At the r2SCAN level, Rb$_3$Y$_2$ScSe$_6$ (C2/m, monoclinic) shows a r2SCAN gap without the coupling of 2.09 eV. According to r2SCAN, C$_{14}$H$_{11}$NO (P2$_1$, monoclinic) has a r2SCAN gap without the coupling of 2.90 eV. At the r2SCAN level, C12H12N2O7 (P21212) shows a r2SCAN gap without the coupling of 3.12 eV. According to r2SCAN, BaHfF6 (R-3m) has a r2SCAN gap without the coupling of 7.83 eV.